DFT results

CsS(011) covered by AlGaAs₂(100) [zincblende (110)] | r2SCAN+rVV10 | work of separation: 0.441 J m⁻² | closest atomic contact across the interface: 2.49 Å | interface dipole: 2.31 eV
Fm-3m Cu(100) on Pmc21 AlInN2(100) [wurtzite (11-20)] | r2SCAN+rVV10 (remark: this method failed a lab check: work of separation) | work of separation: 2.09 J m⁻²